| formula | symmetry | system | theory | remark | result |
|---|---|---|---|---|---|
| AgZn₂MnSe₄ | I4̄2m | 300 K | r²SCAN | metallic, and in good metals electrons carry most of the heat; the lattice part leaves out scattering by electrons, so may be too high | lattice thermal conductivity 2.9 W/(m K); isotopically pure lattice thermal conductivity 2.9 W/(m K); lattice thermal conductivity in 100 nm grains 1.6 W/(m K); lattice thermal diffusivity 1.7 mm²/s; isochoric heat capacity 1.66 MJ/(m³ K); heat capacity weighted anharmonic linewidth percent of frequency 2.4 |
| LaRhTeO6 | P-31c | at 600 K | r²SCAN | - | lattice thermal conductivity (a) 4.5 W/(m K); lattice thermal conductivity (b) 4.5 W/(m K); lattice thermal conductivity (c) 3.1 W/(m K) |
| InSiO₃ | P3̄1m | 600 K | r²SCAN | - | lattice thermal conductivity (a) 12 W/(m K); lattice thermal conductivity (b) 12 W/(m K); lattice thermal conductivity (c) 8.4 W/(m K) |
| La₂CrSbO₇ | Imma | 600 K | r2SCAN+U | - | lattice thermal conductivity 2.2 W/(m K); isotopically pure lattice thermal conductivity 2.2 W/(m K); lattice thermal conductivity in 100 nm grains 1.9 W/(m K); lattice thermal diffusivity 0.77 mm²/s; isochoric heat capacity 2.91 MJ/(m³ K); heat capacity weighted anharmonic linewidth percent of frequency 5.4 |
| Ba₄OBr₆ | P6₃mc | 300 K | r2SCAN+rVV10 | - | lattice thermal conductivity 0.73 W/(m K); isotopically pure lattice thermal conductivity 0.73 W/(m K); lattice thermal conductivity in 100 nm grains 0.60 W/(m K); lattice thermal diffusivity 0.59 mm²/s; isochoric heat capacity 1.22 MJ/(m³ K); heat capacity weighted anharmonic linewidth percent of frequency 2.7 |
| Sr₃MgGe₂O₈ | C2/c | 300 K | r²SCAN | - | lattice thermal conductivity (a) 1.6 W/(m K); lattice thermal conductivity (b) 1.4 W/(m K); lattice thermal conductivity (c) 1.7 W/(m K) |
| Co₂Mn₃O₈ | Pmn2₁ | 300 K | r2SCAN+U | - | lattice thermal conductivity (a) 23 W/(m K); lattice thermal conductivity (b) 22 W/(m K); lattice thermal conductivity (c) 10 W/(m K) |
| InIrO₄ | P2/c | 300 K | r²SCAN | - | lattice thermal conductivity 13 W/(m K); isotopically pure lattice thermal conductivity 13 W/(m K); lattice thermal conductivity in 100 nm grains 7.8 W/(m K); lattice thermal diffusivity 5.0 mm²/s; isochoric heat capacity 2.70 MJ/(m³ K); heat capacity weighted anharmonic linewidth percent of frequency 1.1 |